DFT results

EAM (force field) gives ZrNi₅Ag₂ in I4/mmm, no. 139 a bulk modulus of 112 GPa. r²SCAN gives RuPt₃ in Pm3̄m, no. 221 a bulk modulus of 288 GPa. r2SCAN+rVV10 predicts that K₃P in P6₃/mmc, no. 194 has a bulk modulus of 17 GPa. HISS predicts that TaCr2Mn in F-43m has a bulk modulus of 259 GPa. r²SCAN gives Ba₂NiSn₆ in P3̄m1, no. 164 a bulk modulus of 32 GPa. r2SCAN+rVV10 predicts that BaSrMgAs₂ in Cmc2₁, no. 36 has a bulk modulus of 41 GPa. r²SCAN predicts that IrAu₈ in I4/mmm, no. 139 has a bulk modulus of 170 GPa. PBEsol predicts that Pr₂Zn₇Al in P4̄m2, no. 115 has a bulk modulus of 83 GPa. PBEsol predicts that Ni3Au in P63/mmc (on the lattice of Ni3In) has a bulk modulus of 173 GPa. r2SCAN+U predicts that KNiGa₂(PO₄)₃·2H₂O in C2/c, no. 15 has a bulk modulus of 77 GPa. r2SCAN+rVV10 gives Ba₆CoIn₂Ta₃O₁₈ in R3̄m, no. 166 a bulk modulus of 142 GPa. r2SCAN+rVV10 predicts that Tl₃AsSe₃ in R3m, no. 160 has a bulk modulus of 25 GPa. PET-MAD-S 1.6 (machine-learned potential) gives Y₅AgSe₈ in I4̄, no. 82 a bulk modulus of 54 GPa. r²SCAN gives Y₄GaS₂ in Cmcm, no. 63 a bulk modulus of 78 GPa. r²SCAN predicts that Cu₂ZrSi in Cmcm, no. 63 has a bulk modulus of 154 GPa. r²SCAN gives Sc3Pt2In in P4/mmm a bulk modulus of 106 GPa. r²SCAN gives Ca2Rh3In in R-3m a bulk modulus of 110 GPa. r²SCAN predicts that CrTiVSe4 in Cm has a bulk modulus of 65 GPa. r²SCAN gives Ti₂Ni₃CuAl₂ in P3m1, no. 156 a bulk modulus of 163 GPa. r²SCAN predicts that CsDyMo₂O₈ in P2/c, no. 13 has a bulk modulus of 40 GPa. r²SCAN predicts that Sc2Ni12Ge7 in P-6 has a bulk modulus of 167 GPa. r²SCAN predicts that BiGa₂S₄ in P4/nnc, no. 126 has a bulk modulus of 25 GPa. r2SCAN+rVV10 predicts that Li19Ga8C48 in P-3m1 has a bulk modulus of 117 GPa. r²SCAN gives Th₇Os₃ in P6₃mc, no. 186 a bulk modulus of 81 GPa.